compound & symmetry & functional & result \\
\hline
NbZr2CN2 & Imm2, orthorhombic & r2SCAN meta-GGA & conventional cell volume (Z = 2) 142.8 Å³; volume per atom 11.90 Å³ \\
zirconium nickel silicide (Zr2NiSi2) & Immm, orthorhombic & DFT (PBEsol) & conventional cell volume (Z = 2) 156.4 Å³ \\
Fe-Ga-Al compound Fe5GaAl4 & P4/mmm, tetragonal & DFT (PBEsol) & conventional cell volume (10 atoms) 115.4 Å³; volume per atom 11.54 Å³ \\
Hf-Pd-Au compound HfPd2Au & I4/mmm, tetragonal & DFT (PBE) & conventional cell volume 135.0 Å³; number of formula units Z 2 \\
zirconium titanium sulfide (ZrTiS4) & P-4m2, tetragonal & DFT (PBE) & conventional cell volume 117.6 Å³; number of formula units Z 1 \\
Ag12InAu3 & Fmm2 & DFT (PBEsol) & conventional cell volume (64 atoms) 1085 Å³ \\
KSrSiTe3 & P21/c & r2SCAN meta-GGA & conventional cell volume (24 atoms) 911.3 Å³ \\
Mg-Rh-Pd-In compound Mg3Rh2PdIn3 & P-62m, hexagonal & r2SCAN meta-GGA & conventional cell volume 159.0 Å³; number of atoms in the cell 9 \\
BaSr3H6N2Se12 & P-6 & PET-MAD-S 1.6+D3(BJ) (machine-learned potential) & conventional cell volume 525.7 Å³; number of formula units Z 1; volume per atom 21.90 Å³ \\
GeSi7 & P-4m2 & r2SCAN meta-GGA & conventional cell volume 163.2 Å³; number of formula units Z 1 \\
LiZnP & P63mc & r2SCAN meta-GGA & conventional cell volume (6 atoms) 89.60 Å³ \\
Rh-Cu-Zn-Ga compound Rh4CuZnGa2 & P4/mmm, tetragonal & r2SCAN meta-GGA & conventional cell volume (8 atoms) 106.0 Å³ \\
magnesium manganese zinc selenide (MgMn4ZnSe6) & Amm2, orthorhombic & DFT (PBEsol) & conventional cell volume (24 atoms) 550.5 Å³; volume per atom 22.94 Å³ \\
La6Rh3Au & Amm2 & r2SCAN meta-GGA & conventional cell volume 537.0 Å³; number of atoms in the cell 20; volume per atom 26.85 Å³ \\
Sr-Rh-Cu compound SrRh3Cu2 & P6/mmm, hexagonal & r2SCAN meta-GGA & conventional cell volume (Z = 1) 99.96 Å³ \\
γ-Ge3N4 & - & r2SCAN0 & conventional cell volume 539.8 Å³; number of formula units Z 8; volume per atom 9.640 Å³ \\
Na4OBr2 & I4/mmm & DFT (PBE) & conventional cell volume (Z = 2) 313.0 Å³ \\
PbLuAgF6 & P-3 & PBE0 & conventional cell volume 251.5 Å³; number of formula units Z 2; volume per atom 13.97 Å³ \\
Ba-Au-Bi compound Ba8AuBi5 & I-4, tetragonal & r2SCAN+rVV10 & conventional cell volume (28 atoms) 1172 Å³ \\
Be(BH4)2 & C2/c, monoclinic & r2SCAN+rVV10 & conventional cell volume 345.4 Å³; number of formula units Z 4 \\
YCuOTe & P4/nmm, tetragonal & r2SCAN meta-GGA & conventional cell volume 148.9 Å³; number of atoms in the cell 8 \\
Zr & I4/mcm, tetragonal & r2SCAN meta-GGA & conventional cell volume (12 atoms) 289.1 Å³; volume per atom 24.09 Å³ \\
TiV6W & Amm2 & r2SCAN meta-GGA & conventional cell volume (Z = 2) 228.8 Å³ \\
Ni-Ag-Cu compound Ni3Ag2Cu2 & C2/m, monoclinic & EAM (force field) & conventional cell volume (Z = 2) 187.6 Å³ \\